DFT results

We ran MACE-MPA-0 (machine-learned potential) on Mg2NiAg (Fm-3m) and found that its unit cell volume (Z = 4) is 262.1 Å³.
We ran PBEsol on ZrTi2S (Cmcm) and found that its unit-cell volume (Z = 4) is 253.6 Å³.
We ran PBE on InNSm3 (Pm-3m) and found that its unit cell volume is 125.6 Å³ and its number of formula units Z is 1.
When ReSe3TeW (P3m1) is calculated with rVV10, the unit cell volume is 269.1 Å³ and the number of formula units Z is 2.
We ran PET-OMat-S (machine-learned potential) on SiGe5P8 (Pm) and found that its unit cell volume is 325.6 Å³, its number of formula units Z is 1 and its volume per atom is 23.26 Å³.
We ran r2SCAN on rock-salt LaN and found that its unit cell volume is 148.9 Å³ and its number of formula units Z is 4.
When InN4Sc3 (R-3m) is calculated with LDA, the unit-cell volume (hexagonal axes) is 271.2 Å³ and the number of formula units Z is 3.
When MnRuSi2Y (I-4m2) is calculated with PBEsol (remark: doubtful: it relaxed to a cell whose proportions differ from the given one's by over 8%), the cell volume V (Z = 2) is 158.2 Å³.
When ZrVSi (P4/nmm) is calculated with PET-MAD-S 1.6 (machine-learned potential), the unit-cell volume (Z = 2) is 98.14 Å³.
When Ag2AuBa8N (P2/m) is calculated with r2SCAN, the volume of the unit cell is 540.8 Å³ and the number of formula units Z is 1.
We ran PET-OMat-S (machine-learned potential) on AuBaSiZn2 (I4mm) and found that its volume of the conventional unit cell (10 atoms) is 220.6 Å³.
We ran r2SCAN on GeLa2Zn (Amm2) and found that its conventional cell volume is 219.6 Å³ and its number of formula units Z is 2.
When GaIn3 (Cmmm) is calculated with PET-OMAD-S (machine-learned potential) (remark: doubtful: it relaxed to a cell whose proportions differ from the given one's by over 8%), the cell volume V is 189.7 Å³ and the number of atoms in the cell is 8.
When AlB2-type B2Y is calculated with PET-OMAD-S (machine-learned potential), the unit cell volume is 35.49 Å³ and the number of atoms in the cell is 3.
When Ge4Si3Sn (P-43m) is calculated with GFN1-xTB (tight binding), the volume of the unit cell is 192.6 Å³, the number of formula units Z is 1 and the volume per atom is 24.07 Å³.
When Ge2HfRh3 (P63/mmc) is calculated with r2SCAN, the cell volume V is 181.7 Å³, the number of formula units Z is 2 and the volume per atom is 15.14 Å³.
We ran rVV10 on FePt3 (P4/mmm) and found that its unit-cell volume (4 atoms) is 61.23 Å³.
We ran r²SCAN+rVV10 on Cl2F2Re (I4/mmm) and found that its cell volume (10 atoms) is 220.2 Å³ and its volume per atom is 22.02 Å³.
When InBiGaAlSb4 (Ama2) is calculated with PET-OMAD-S (machine-learned potential), the cell volume (Z = 4) is 1071 Å³ and the volume per atom is 33.47 Å³.
We ran r2SCAN on GaIn4N5 (Cmc21) and found that its unit cell volume is 585.2 Å³ and its number of atoms in the cell is 40.
We ran r2SCAN on LaPRh (I41md) and found that its volume of the conventional unit cell is 246.6 Å³ and its number of formula units Z is 4.
When TlCuHfTe3 (Pnma) is calculated with r²SCAN+rVV10, the cell volume (Z = 4) is 689.5 Å³ and the volume per atom is 28.73 Å³.
We ran PET-OMAD-S (machine-learned potential) on NbPt (Pmma) and found that its cell volume is 63.65 Å³ and its number of formula units Z is 2.
When Ba4In3 (R-3m) is calculated with r2SCAN, the volume of the conventional unit cell (hexagonal axes) is 925.5 Å³ and the number of atoms in the cell is 21.